First-principles data

Formula	Symmetry	Theory	Unit cell volume (10 atoms) [Å³]
SrZnAgSn₂	No. 119	PBEsol+D3(BJ)	232.5